Calculations on a (001)-oriented La$_{3}$IrSn surface [Pnma] with DFT-r2SCAN yield a surface energy of 0.77 J/m2.